C5H2Cl3N in P21/c
functional: r²SCAN+rVV10 shifted to the HSE06 gap
direct-transition absorption onset at α = 1 × 10⁴ cm⁻¹: 4.50 eV
calculated absorption onset relative to the band gap: 0.17 eV
direct-transition absorption onset at α = 10 × 10⁴ cm⁻¹: 4.53 eV
optical absorption coefficient for vertical transitions at a wavelength of 589 nm: 0.00 per μm
maximum theoretical PV efficiency for a 0.5-micrometer-thick absorber (direct absorption only): 0.0 %